DFT results

At the Stillinger-Weber (force field) level, HgCd2S2Te [Imm2, no. 44] shows a unit-cell volume (Z = 2) of 330.5 Å³ and a volume per atom of 27.54 Å³.
According to r²SCAN, Cs4RbCd3F12 [Im-3m] has a unit cell volume of 781.2 Å³ and a number of formula units Z of 2.
At the PBEsol level, TaV2C2 [R-3m] shows a conventional cell volume (hexagonal axes, Z = 3) of 163.2 Å³.
At the r²SCAN level, YSc4GaN6 [C2] shows a unit cell volume of 280.3 Å³ and a number of atoms in the cell of 24.
According to r2SCAN+rVV10, In3CdLiAs4 [P-4m2, no. 115] has a cell volume V of 230.0 Å³, a number of atoms in the cell of 9 and a volume per atom of 25.55 Å³.
According to r²SCAN, Na2GeP2 [Ibam, no. 72] has a unit cell volume (Z = 4) of 462.0 Å³ and a volume per atom of 23.10 Å³.
At the PBEsol level, FeMn3Hf2 [R-3m, no. 166] shows a unit cell volume (hexagonal axes) of 243.8 Å³ and a number of atoms in the cell of 18.
At the r2SCAN+rVV10 level, C8H16Cl2N4O2 [P21, no. 4] shows a volume of the conventional unit cell (64 atoms) of 574.7 Å³ and a volume per atom of 8.980 Å³.
According to PET-OMAD-S (machine-learned potential), NiPtSi2 [Pmn21, no. 31] has a unit cell volume (Z = 2) of 107.5 Å³.
At the r2SCAN+rVV10 level, UHg2O4 [Cmmm, no. 65] shows a conventional cell volume (Z = 2) of 268.7 Å³ and a volume per atom of 19.19 Å³.
According to r2SCAN+U, CoK2O2 [Ibam, no. 72] has a unit-cell volume (Z = 4) of 335.2 Å³.
According to r2SCAN+rVV10, orthorhombic polyethylene (CH2) has a unit cell volume of 84.24 Å³, a number of formula units Z of 4 and a volume per atom of 7.020 Å³.
At the PBE level, MoHfCN [P3m1, no. 156] shows a conventional cell volume (4 atoms) of 44.93 Å³.
At the r²SCAN level, Al2Pt2MgSc [P-3m1, no. 164] shows a volume of the conventional unit cell of 99.72 Å³ and a number of formula units Z of 1.
At the PET-OMat-S+D3(BJ) (machine-learned potential) level, C2INO [P-1] shows a unit cell volume of 205.7 Å³, a number of formula units Z of 2 and a volume per atom of 20.57 Å³.
At the r²SCAN level, Ti3Zr3Sr4O16 [C2, no. 5] shows a unit-cell volume of 674.4 Å³ and a number of formula units Z of 2.
At the PET-OMat-S (machine-learned potential) level, Zn2OsY3 [P4/mmm, no. 123] shows a conventional cell volume (6 atoms) of 131.7 Å³.
According to EAM (force field), Pt3Fe [P4/mmm, no. 123] has a unit cell volume of 55.68 Å³ and a number of atoms in the cell of 4.
According to r²SCAN, AlGaIrCa [R3m, no. 160] has a volume of the conventional unit cell (hexagonal axes, 12 atoms) of 250.4 Å³.
According to r²SCAN, Ag6ZnGa5 [C2/m] has a unit cell volume of 404.2 Å³ and a number of formula units Z of 2.
According to PBEsol, B2 CoHf [Pm-3m, no. 221] has a volume of the unit cell of 30.14 Å³ and a number of atoms in the cell of 2.
According to rev-vdW-DF2, ScGeBiTe4 [R3m, no. 160] has a volume of the unit cell (hexagonal axes) of 641.2 Å³, a number of atoms in the cell of 21 and a volume per atom of 30.53 Å³.
At the HSEsol level, half-Heusler TiCoSb [F-43m] shows a volume of the unit cell of 192.0 Å³, a number of formula units Z of 4 and a volume per atom of 16.00 Å³.
At the r²SCAN level, FeNi3 [I4/mmm] shows a cell volume (Z = 2) of 86.72 Å³.
According to WC, CdZn2P2 [P-42m] has a conventional cell volume (Z = 2) of 192.9 Å³.
At the PBEsol level, Ti3Nb2Au3C4 [P63/mmc] shows a unit cell volume of 305.8 Å³ and a number of atoms in the cell of 24.
At the HSE06+D3(BJ) level, HfNb2S6 [P-31m] shows a cell volume V of 168.4 Å³, a number of formula units Z of 1 and a volume per atom of 18.71 Å³.
According to HSE06, SnNa2F6 [P42/mnm, no. 136] has a unit-cell volume (Z = 2) of 264.4 Å³.
According to PBE, PdK2P2 [Cmcm, no. 63] has a volume of the unit cell (20 atoms) of 565.4 Å³.
According to PET-OMat-S (machine-learned potential), Sn7Si2C [R3m, no. 160] has a unit cell volume (hexagonal axes, Z = 3) of 883.1 Å³.
According to PBEsol, CsInBr3 [Imm2] has a volume of the conventional unit cell (20 atoms) of 865.0 Å³.
At the r²SCAN level, HfLi2N2 [P-3m1, no. 164] shows a unit cell volume of 49.45 Å³ and a number of atoms in the cell of 5.